According to DFT-r2SCAN, aluminate sodalite Ca4Al6O12S has an elastic constant (C11) of 126 GPa, an elastic constant (C12) of 79.9 GPa and an elastic constant (C44) of 38.7 GPa. At the DFT-r2SCAN level, orthorhombic Sr7GeN6 (space group #60) shows an elastic constant (C44) of 39.9 GPa, an elastic constant (C55) of 49.2 GPa and an elastic constant (C66) of 39.3 GPa.